We ran r²SCAN with spin–orbit coupling on Cr2IrAl2B2 [Cmmm] and found that its orbital moment μ$_L$ of Cr for b-axis magnetisation is 0.001 μB and its μ$_{orb}$ of Cr (spins ∥ c) is 0.005 μB.
When Sr$_2$Ga$_3$Ge$_4$ [Cmce] is calculated with r2SCAN, the absorptive part of the interband relative permittivity at 3 eV is 18 and the absorptive part of the interband relative permittivity at 5 eV is 5.8.